First-principles data

Formula	Space group	System	Method	Remark	Result
C10H7As3	P-1	-	rVV10	-	hole effective mass (harmonic mean over directions) 1.062 m_e; Voigt–Reuss–Hill shear modulus 3.81 GPa; E_VRH 10.32 GPa; Poisson's ratio (Hill) 0.352
Cs2N3I	P4/mbm	in the unit cell of Cs2N3Br	PBEsol+D3(BJ)	-	hole effective mass (harmonic mean over directions) 0.925 m_e
Ba2MgF6	I4/mmm	-	HSE12s+SOC	doubtful	hole effective mass (harmonic mean over directions) 2.460 m_e
Pb6STe5	C2/m	(010)-plane biaxial strain: +2%	GGA-PBEsol	-	hole effective mass (harmonic mean over directions) 0.137 m_e; energy difference ΔE with respect to the unstrained lattice 6.512 meV/atom; mean in-plane stress σ_∥ (positive = tensile) 1.647 GPa
PbYAgS2Se	Cmcm	-	r2SCAN+rVV10+SOC	-	hole effective mass (harmonic mean over directions) 1.062 m_e
BeCd2Zn3Te6	P3m1	-	mTASK	-	hole effective mass (harmonic mean over directions) 0.387 m_e
BaSrGeS4	P21/m	-2.4% uniaxial strain along [100]	r²SCAN	-	hole effective mass (harmonic mean over directions) 0.734 m_e; energy difference ΔE with respect to the unstrained lattice 1.956 meV/atom; uniaxial stress (tension positive) -0.882 GPa
Ga2STe2	Imm2	+1.5% (100) biaxial strain, out-of-plane dimension fixed	TASK	-	hole effective mass (harmonic mean over directions) 0.553 m_e
YAlGeO5	Pbam	+1.12% shear deformation between [100] and [001]	GGA-PBEsol	doubtful	hole effective mass (harmonic mean over directions) 1.300 m_e
Mg3Hf2ZrO9	Cmmm	-	GGA-PBEsol	doubtful	hole effective mass (harmonic mean over directions) 0.638 m_e
Sb4Ta2O11	P-1	(001)-plane biaxial strain: -1.5%	GGA-PBEsol	doubtful	hole effective mass (harmonic mean over directions) 3.134 m_e
half-Heusler NbFeBi	-	-	DFT-LDA	-	hole effective mass (harmonic mean over directions) 0.926 m_e
MgZn5S3Se3	P3m1	-	GGA-PBEsol	-	hole effective mass (harmonic mean over directions) 0.341 m_e; Voigt–Reuss–Hill shear modulus 26.52 GPa; E_VRH 70.29 GPa; elastic stiffness c11 106.0 GPa; elastic stiffness c12 51.45 GPa
K4CuAgSbBi	Cm	+1.5% uniaxial strain along [001]	r²SCAN	-	hole effective mass (harmonic mean over directions) 1.358 m_e; energy difference ΔE with respect to the unstrained lattice 0.364 meV/atom; uniaxial stress (tension positive) 0.258 GPa
SrAl2TiO6	C2/c	-	GGA-PBEsol	doubtful	hole effective mass (harmonic mean over directions) 3.738 m_e
LaPbSOCl	Pm	-	r2SCAN+rVV10	doubtful	hole effective mass (harmonic mean over directions) 2.304 m_e
LuAgSeTe	R-3m	-	r2SCAN+SOC	-	hole effective mass (harmonic mean over directions) 0.357 m_e
Mg2Cd3S4Te	R3m	-	DFT-LDA	doubtful: the gap is so narrow that the bands may be inverted	hole effective mass (harmonic mean over directions) 0.373 m_e
CSe2 (carbon diselenide)	Cmce	-	r2SCAN+D3(BJ)	-	hole effective mass (harmonic mean over directions) 0.778 m_e
TaSbO5	P4/nmm	-	DFT-LDA	doubtful	hole effective mass (harmonic mean over directions) 2.553 m_e
MgLiCuSnSe4	I-4	-	PBEsol+D3(BJ)	-	hole effective mass (harmonic mean over directions) 0.304 m_e; formation energy referenced to the I-4 phases of MgCu2SnSe4 and MgLi2SnSe4 6.434 meV/atom
ScSeF	C2/m	-	rSCAN	-	hole effective mass (harmonic mean over directions) 0.721 m_e
CsLuZnF6	P312	-	GGA-PBEsol	doubtful	hole effective mass (harmonic mean over directions) 7.083 m_e
MgSiPAs	I2_12_12_1	-	r²SCAN	-	hole effective mass (harmonic mean over directions) 0.318 m_e
Cs4NaLi3Se4	I-42m	-	r²SCAN	-	hole effective mass (harmonic mean over directions) 1.087 m_e; ω_max(Γ) of the simulation cell 321.4 cm^-1; formation energy referenced to the P4/nmm phases of CsNaSe and CsLiSe 9.880 meV/atom
ZnIn2SnO6	R3	-	GGA-PBEsol	-	hole effective mass (harmonic mean over directions) 1.982 m_e; median photon energy hν for optical transitions 7.466 eV
C12O12Ru4S4	I-43m	at 3 GPa	TASK	doubtful	hole effective mass (harmonic mean over directions) 4.546 m_e
GaSbO4	C2/m	-	GGA-PBEsol	doubtful	hole effective mass (harmonic mean over directions) 5.367 m_e
Mg4ZnS2Te3	Imm2	-	BEEF-vdW	-	hole effective mass (harmonic mean over directions) 0.583 m_e
Pb2H2O2ClBr	P3m1	-	OFR2	-	hole effective mass (harmonic mean over directions) 1.780 m_e
AgCd2GaTe4	I-42m	-	optPBE-vdW	doubtful: the gap is so narrow that the bands may be inverted	hole effective mass (harmonic mean over directions) 0.091 m_e
GaSc2N3	Imm2	-	GGA-PBEsol	-	hole effective mass (harmonic mean over directions) 2.561 m_e; median photon energy hν for optical transitions 5.619 eV